DFT (r2SCAN) predicts that monoclinic Ca3Al2P4 [C2/c] has a strongest Raman line of 335 cm-1, a strongest Raman line percent of area of 26, a strongest Raman line efficiency of 500 ×10⁻⁹ per cm per sr, a total Raman efficiency of 1900 ×10⁻⁹ per cm per sr and a mean electronic permittivity of 7.68.
DFT (r2SCAN) predicts that BiAlTeO6 [P312] has a strongest Raman line of 720 cm-1, a strongest Raman line percent of area of 50, a strongest Raman line efficiency of 330 ×10⁻⁹ per cm per sr, a total Raman efficiency of 650 ×10⁻⁹ per cm per sr and a mean electronic permittivity of 4.43.
r²SCAN+rVV10 and r²SCAN gives tetragonal AgIn5Se8 [P-42m] a strongest Raman line of 155 cm-1, a strongest Raman line percent of area of 25, a strongest Raman line efficiency of 4800 ×10⁻⁹ per cm per sr, a total Raman efficiency of 19000 ×10⁻⁹ per cm per sr and a mean electronic permittivity of 7.34.
DFT (r2SCAN) gives Na3Y(CO3)3 [Ama2] a strongest Raman line of 1107 cm-1, a strongest Raman line percent of area of 16, a strongest Raman line efficiency of 17 ×10⁻⁹ per cm per sr, a total Raman efficiency of 110 ×10⁻⁹ per cm per sr and a mean electronic permittivity of 2.50.